DFT results

Q: What does r²SCAN with HSE06 band edges give for a missing B atom in MgCaB$_{14}$ in No. 74 (8h site at (0, 0.14, 0.38), under the most favorable growth conditions for the defect)?
A: The formation energy with Fermi level in mid gap is 3.76 eV.

Q: What does r²SCAN+rVV10 shifted to the HSE06 gap give for PbH2F6 in C2/c?
A: The refractive index at 589 nm (at 34° from a) is 1.60, the refractive index at 589 nm (along b) is 1.60 and the refractive index at 589 nm (at 18° from c) is 1.67.

Q: What does HSE06 hybrid DFT give for a neutral missing Mo atom (14-fold site) in Mo$_{3}$Si$_{4}$ in No. 139 (Si-rich environment, 35 atoms per supercell) (remark: doubtful: it includes the strain energy of another functional's geometry)?
A: The formation energy is 2.5 eV.

Q: What does r2SCAN meta-GGA give for AgKRb$_{2}$O$_{2}$ in No. 58?
A: The r2SCAN gap without the coupling is 2.06 eV.

Q: What does r2SCAN meta-GGA give for γ-BWO?
A: The highest polar longitudinal frequency is 985 cm-1.

Q: What does r2SCAN meta-GGA give for TaCu$_{2}$AgS$_{4}$ in No. 111?
A: The hole mass (in the ab plane) is 1.3 m_e and the hole mass (along c) is 0.68 m_e.

Q: What does r²SCAN+U give for Co$_{5}$Cu$_{3}$Sr$_{7}$BaO$_{24}$ in No. 8?
A: The density is 5.88 g/cm³.

Q: What does rev-vdW-DF2 give for WMoS3Se in P3m1 (+3.6% uniaxial strain along [0001], other dimensions held)?
A: The lowest optical phonon at the zone centre (negative if imaginary) is 20.81 cm⁻¹.

Q: What does r2SCAN meta-GGA give for Ga$_{2}$Te$_{3}$ (digallium tritelluride) in No. 44?
A: The volume is 32 Å³/atom.

Task: estimate the r2SCAN meta-GGA result for HfLaSbO$_{6}$ in No. 149.
Answer: gap slope with pressure 30.7 meV/GPa, calculated gap slope with log volume -4.05 eV, calculated least direct gap slope with log volume -3.05 eV and hydrostatic bulk modulus 132 GPa

Task: estimate the HSE06 hybrid DFT result for Al2Si2O7 in Pmn21.
Answer: calculated band gap 6.8 eV

Q: What does r2SCAN meta-GGA give for Pt$_{3}$NiSc$_{4}$ in No. 47?
A: The plasma frequency is 6.26 eV, the rms Fermi velocity is 6.61 ×10⁵ m/s, the resistivity times mean free path is 8.67 ×10⁻¹⁶ Ω m², the lowest plasma frequency is 6.08 eV, the highest plasma frequency is 6.49 eV and the resistivity times mean free path along best axis is 8.08 ×10⁻¹⁶ Ω m².